Calculated properties

compound & symmetry & case & method & result \\
\hline
orthorhombic Y2TiO5 & Pnma & electrons & HSE06 with spin–orbit coupling & 300 K Seebeck coefficient when doped to 1e+18 carriers per cubic centimeter -657 μV/K; 300 K Seebeck coefficient when doped to 1e+19 carriers per cubic centimeter -459 μV/K; 300 K Seebeck coefficient when doped to 1e+20 carriers per cubic centimeter -260 μV/K; 300 K Seebeck coefficient when doped to 1e+21 carriers per cubic centimeter -69 μV/K \\
sodalite-type Cd$_{4}$Al$_{6}$O$_{12}$S & - & negative charge carriers (e⁻) & HSE06 with spin–orbit coupling & 300 K Seebeck coefficient when doped to 1e+18 carriers per cubic centimeter -377 μV/K; 300 K Seebeck coefficient when doped to 1e+19 carriers per cubic centimeter -188 μV/K; 300 K Seebeck coefficient when doped to 1e+20 carriers per cubic centimeter -57 μV/K \\